Calculated properties

ordered MgTe0.5Se0.5 [I-42d, no. 122], H_{i} defect, in the growth that favours it most; r2SCAN+rVV10 with HSE06 band edges; E_f(q = +1, E_F = E_VBM) 0.59 eV; E_f(q = -1, E_F = E_VBM) 3.60 eV
KTbS2 [R-3m], Tb vacancy, in the growth that favours it most; r2SCAN+rVV10 with HSE06 band edges (remark: further charges may be stable); E_f(q = +3, E_F = E_VBM) 1.52 eV; E_f(q = +2, E_F = E_VBM) 1.99 eV; E_f(q = +1, E_F = E_VBM) 2.34 eV; E_f(q = -1, E_F = E_VBM) 4.75 eV; E_f(q = -2, E_F = E_VBM) 5.80 eV; E_f(q = -3, E_F = E_VBM) 7.42 eV